DFT results

r2SCAN+rVV10 predicts that SrCa2N [R-3m] has a formation energy relative to the convex hull of 111 meV atom⁻¹, an energy of cohesion of 3.38 eV per atom, a D(EF) of 0.55 per eV per atom, a bare electronic specific heat coefficient γ of 5.20 mJ/(mol K²) and a density of 2.54 g cm⁻³. r2SCAN+rVV10 predicts that the strontium bismuth phosphide Sr₄BiP₂ [I-42d] has a formation energy relative to the convex hull of 96 meV atom⁻¹, an energy of cohesion of 3.64 eV per atom, a D(EF) of 0.82 per eV per atom, a bare electronic specific heat coefficient γ of 13.58 mJ/(mol K²), a density of 4.77 g cm⁻³ and a spin-orbit-corrected formation energy per atom of -1.161 eV per atom. DFT (r2SCAN) predicts that Pt₈Zn₂Sn intermetallic [C2/m] has a formation energy relative to the convex hull of 71 meV atom⁻¹, an energy of cohesion of 5.03 eV per atom, a D(EF) of 0.60 per eV per atom, a bare electronic specific heat coefficient γ of 15.6 mJ/(mol K²), a density of 17.78 g cm⁻³ and a spin-orbit-corrected formation energy per atom of -0.304 eV per atom. DFT (r2SCAN) predicts that the gold scandium selenide AuSc₅Se₄ [I4/m] has a formation energy relative to the convex hull of 22 meV atom⁻¹, an energy of cohesion of 4.99 eV per atom, a D(EF) of 0.31 per eV per atom, a bare electronic specific heat coefficient γ of 7.3 mJ/(mol K²), a density of 5.91 g cm⁻³ and a spin-orbit-corrected formation energy per atom of -1.631 eV per atom. DFT (r2SCAN) predicts that the magnesium tantalum nitride MgTaN₂ [P4/mmm] has a formation energy relative to the convex hull of 95 meV atom⁻¹, an energy of cohesion of 6.08 eV per atom, a D(EF) of 0.17 per eV per atom, a bare electronic specific heat coefficient γ of 1.60 mJ/(mol K²), a density of 9.55 g cm⁻³ and a spin-orbit-corrected formation energy per atom of -1.264 eV per atom. r2SCAN+rVV10 gives the barium rhodium iridium antimonide BaRhIrSb₂ [I-4m2] a formation energy relative to the convex hull of 58 meV atom⁻¹, an energy of cohesion of 4.91 eV per atom, a D(EF) of 0.52 per eV per atom, a bare electronic specific heat coefficient γ of 6.10 mJ/(mol K²), a density of 9.16 g cm⁻³ and a spin-orbit-corrected formation energy per atom of -0.652 eV per atom. DFT (r2SCAN) gives La₄CoIr intermetallic [Cmmm] a formation energy relative to the convex hull of 60 meV atom⁻¹, an energy of cohesion of 4.92 eV per atom, a D(EF) of 0.74 per eV per atom, a bare electronic specific heat coefficient γ of 10.50 mJ/(mol K²), a density of 6.94 g cm⁻³ and a spin-orbit-corrected formation energy per atom of -0.308 eV per atom. DFT (r2SCAN) predicts that YMgNi [Pmma] has a formation energy relative to the convex hull of 23 meV atom⁻¹, an energy of cohesion of 3.76 eV per atom, a D(EF) of 0.67 per eV per atom, a bare electronic specific heat coefficient γ of 4.74 mJ/(mol K²) and a density of 4.66 g cm⁻³. DFT (r2SCAN) gives Zr₅GeBi₂ [Pbam] a formation energy relative to the convex hull of 89 meV atom⁻¹, an energy of cohesion of 5.14 eV per atom, a D(EF) of 0.63 per eV per atom, a bare electronic specific heat coefficient γ of 11.84 mJ/(mol K²), a density of 8.54 g cm⁻³ and a spin-orbit-corrected formation energy per atom of -0.500 eV per atom. DFT (r2SCAN) predicts that YNiRh intermetallic [Imma] has a formation energy relative to the convex hull of 22 meV atom⁻¹, an energy of cohesion of 5.34 eV per atom, a D(EF) of 0.92 per eV per atom, a bare electronic specific heat coefficient γ of 6.54 mJ/(mol K²) and a density of 8.51 g cm⁻³. DFT (r2SCAN) gives Er2Co3Ge5 [C2/c] a formation energy relative to the convex hull of 0.0 meV atom⁻¹, a D(EF) of 0.40 per eV per atom, a bare electronic specific heat coefficient γ of 9.4 mJ/(mol K²), a density of 9.20 g cm⁻³ and a total magnetic moment without the 4f contribution of 1.28 μB per formula unit. DFT (r2SCAN) gives ZrCu₉ intermetallic [C2/m] a formation energy relative to the convex hull of 72 meV atom⁻¹, an energy of cohesion of 4.08 eV per atom, a D(EF) of 0.40 per eV per atom, a bare electronic specific heat coefficient γ of 9.5 mJ/(mol K²) and a density of 8.74 g cm⁻³. DFT (r2SCAN) predicts that La₃RhPd₂In₃ intermetallic [P-62m] has a formation energy relative to the convex hull of 5 meV atom⁻¹, an energy of cohesion of 4.49 eV per atom, a D(EF) of 0.69 per eV per atom, a bare electronic specific heat coefficient γ of 14.58 mJ/(mol K²) and a density of 8.30 g cm⁻³. DFT (r2SCAN) predicts that the zirconium palladium nitride Zr₃PdN [Cmcm] has a formation energy relative to the convex hull of 0.0 meV atom⁻¹, an energy of cohesion of 6.34 eV per atom, a D(EF) of 0.51 per eV per atom, a bare electronic specific heat coefficient γ of 6.00 mJ/(mol K²) and a density of 7.64 g cm⁻³. DFT (r2SCAN) gives Eu2SnS4 [Pbam] a formation energy relative to the convex hull of 11 meV atom⁻¹, an energy of cohesion of 4.43 eV per atom, a D(EF) of 0.65 per eV per atom, a bare electronic specific heat coefficient γ of 10.71 mJ/(mol K²), a density of 5.38 g cm⁻³ and a spin-orbit-corrected formation energy per atom of -1.652 eV per atom. In experiments on Eu2SnS4 (orthorhombic), the density is 4.77 g/cm³ (calculated from X-ray doubled cell). DFT (r2SCAN) gives La6CoRhIn2 [P-1] a formation energy relative to the convex hull of 65 meV atom⁻¹, an energy of cohesion of 4.29 eV per atom, a D(EF) of 0.86 per eV per atom, a bare electronic specific heat coefficient γ of 20.2 mJ/(mol K²) and a density of 6.45 g cm⁻³. DFT (r2SCAN) predicts that the nickel gallium silicide Ni₅GaSi [P4/mmm] has a formation energy relative to the convex hull of 72 meV atom⁻¹, an energy of cohesion of 4.72 eV per atom, a D(EF) of 0.71 per eV per atom, a bare electronic specific heat coefficient γ of 11.62 mJ/(mol K²) and a density of 8.06 g cm⁻³. DFT (r2SCAN) predicts that Sr₅Ag₂Au intermetallic [I4/mcm] has a formation energy relative to the convex hull of 27 meV atom⁻¹, an energy of cohesion of 2.61 eV per atom, a D(EF) of 0.57 per eV per atom, a bare electronic specific heat coefficient γ of 10.80 mJ/(mol K²), a density of 5.09 g cm⁻³ and a spin-orbit-corrected formation energy per atom of -0.345 eV per atom. DFT (r2SCAN) gives Sc₂Cr₂Ge₂C [I4/mmm] a formation energy relative to the convex hull of 0.0 meV atom⁻¹, an energy of cohesion of 4.90 eV per atom, a D(EF) of 0.57 per eV per atom, a bare electronic specific heat coefficient γ of 9.45 mJ/(mol K²) and a density of 5.32 g cm⁻³. r2SCAN+rVV10 gives the silver tin telluride Ag₂SnTe₃ [Fdd2] a formation energy relative to the convex hull of 40 meV atom⁻¹, an energy of cohesion of 3.01 eV per atom, a D(EF) of 0.005 per eV per atom, a bare electronic specific heat coefficient γ of 0.072 mJ/(mol K²), a density of 6.04 g cm⁻³ and a spin-orbit-corrected formation energy per atom of -0.115 eV per atom. DFT (r2SCAN) predicts that the lanthanum palladium germanide La₂PdGe₂ [C2/m] has a formation energy relative to the convex hull of 5 meV atom⁻¹, an energy of cohesion of 4.94 eV per atom, a D(EF) of 0.39 per eV per atom, a bare electronic specific heat coefficient γ of 4.60 mJ/(mol K²) and a density of 7.09 g cm⁻³. DFT (r2SCAN) predicts that the strontium copper zinc silicide SrCuZnSi₂ [I-4m2] has a formation energy relative to the convex hull of 0.0 meV atom⁻¹, an energy of cohesion of 3.68 eV per atom, a D(EF) of 0.24 per eV per atom, a bare electronic specific heat coefficient γ of 2.80 mJ/(mol K²) and a density of 5.04 g cm⁻³. DFT (r2SCAN) gives Hf₂Ti₃Cu₂ intermetallic [R3m] a formation energy relative to the convex hull of 87 meV atom⁻¹, an energy of cohesion of 4.97 eV per atom, a D(EF) of 0.64 per eV per atom, a bare electronic specific heat coefficient γ of 10.50 mJ/(mol K²), a density of 8.77 g cm⁻³ and a spin-orbit-corrected formation energy per atom of -0.032 eV per atom. DFT (r2SCAN) gives HfNi₆Ga₆ intermetallic [Immm] a formation energy relative to the convex hull of 40 meV atom⁻¹, an energy of cohesion of 4.38 eV per atom, a D(EF) of 0.53 per eV per atom, a bare electronic specific heat coefficient γ of 16.2 mJ/(mol K²), a density of 9.34 g cm⁻³ and a spin-orbit-corrected formation energy per atom of -0.435 eV per atom. DFT (r2SCAN) predicts that MgZnIn intermetallic [P6₃/mmc] has a formation energy relative to the convex hull of 93 meV atom⁻¹, an energy of cohesion of 1.90 eV per atom, a D(EF) of 0.33 per eV per atom, a bare electronic specific heat coefficient γ of 2.31 mJ/(mol K²) and a density of 5.63 g cm⁻³. DFT (r2SCAN) predicts that RhAu2Zn8 [C2/m] has a formation energy relative to the convex hull of 65 meV atom⁻¹, an energy of cohesion of 2.38 eV per atom, a D(EF) of 0.30 per eV per atom, a bare electronic specific heat coefficient γ of 7.8 mJ/(mol K²), a density of 10.02 g cm⁻³ and a spin-orbit-corrected formation energy per atom of -0.200 eV per atom. DFT (r2SCAN) predicts that ErFe₄Al₈ intermetallic [I4/mmm] has a formation energy relative to the convex hull of 0.0 meV atom⁻¹, a D(EF) of 0.46 per eV per atom, a bare electronic specific heat coefficient γ of 14.2 mJ/(mol K²), a density of 5.35 g cm⁻³ and a total magnetic moment without the 4f contribution of 6.97 μB per formula unit. r2SCAN+rVV10 gives BaLaTe4 [C2/m] a formation energy relative to the convex hull of 36 meV atom⁻¹, an energy of cohesion of 4.25 eV per atom, a D(EF) of 0.36 per eV per atom, a bare electronic specific heat coefficient γ of 5.10 mJ/(mol K²), a density of 6.05 g cm⁻³ and a spin-orbit-corrected formation energy per atom of -1.504 eV per atom. r2SCAN+U predicts that AmV2(P2O7)2 [P-1] has a formation energy relative to the convex hull of 20 meV atom⁻¹, a D(EF) of 0.29 per eV per atom, a bare electronic specific heat coefficient γ of 14.3 mJ/(mol K²), a density of 4.47 g cm⁻³ and a spin-orbit-corrected formation energy per atom of -2.649 eV per atom. r2SCAN+rVV10 gives the cobalt gold telluride CoAuTe₄ [C2/m] a formation energy relative to the convex hull of 22 meV atom⁻¹, an energy of cohesion of 3.25 eV per atom, a D(EF) of 0.35 per eV per atom, a bare electronic specific heat coefficient γ of 4.92 mJ/(mol K²), a density of 8.68 g cm⁻³ and a spin-orbit-corrected formation energy per atom of -0.105 eV per atom. r2SCAN+U gives the calcium cobalt oxide CaCoO₃ [C2/c] a formation energy relative to the convex hull of 115 meV atom⁻¹, a D(EF) of 0.12 per eV per atom, a bare electronic specific heat coefficient γ of 1.40 mJ/(mol K²) and a density of 4.58 g cm⁻³. DFT (r2SCAN) gives the scandium nickel selenide Sc₂NiSe [Cmcm] a formation energy relative to the convex hull of 40 meV atom⁻¹, an energy of cohesion of 4.93 eV per atom, a D(EF) of 0.74 per eV per atom, a bare electronic specific heat coefficient γ of 7.00 mJ/(mol K²) and a density of 5.09 g cm⁻³.